DFT results

formula; space group; functional; heat of formation [eV atom⁻¹]
W2MoSe4S2; R3m; HSE06+D3; -0.73